DFT results

Calculations on Cs2PdC2 (P-3m1) with r²SCAN + spin-orbit coupling yield a undoped carriers of each sign (900 K) of 5.2e+15 per cm³.
With DFT (r2SCAN), we obtain for Cs3PmV2O8 (P-3m1) a hole mass (in the ab plane) of 7.1 m_e and a hole mass (along c) of 4.3 m_e.
With revPBE0, we obtain for MgGa2Te4 (I-4) a computed band gap of 2.97 eV.
Calculations on mobile electrons in Ba3MoO6 (#14) with r²SCAN + spin-orbit coupling yield a highest power factor over relaxation time (300 K) of 12 ×10¹⁰ W/(m K² s), a highest power factor over relaxation time (600 K) of 27 ×10¹⁰ W/(m K² s) and a highest power factor over relaxation time (900 K) of 34 ×10¹⁰ W/(m K² s).